Computed values

Al1 Pt3 (space group Pm$\bar{3}$m, #221) by MACE-MPA-0 (machine-learned potential) → cell volume V (Z = 1) 60.38 Å³, volume per atom 15.09 Å³
Ti2Ta3SiC4 (space group P63/mmc) by DFT (PBE) → conventional cell volume 239.6 Å³, number of formula units Z 2